Computed values

GGA-PBEsol gives LiAgAl2Sn2Se8 [Imm2] (+1.5% uniaxial strain along [001]) a volume per atom of 23.3 Å3/atom.
r2SCAN+rVV10 gives Ir₄W [I4/m] a volume per atom of 14.4 Å3/atom.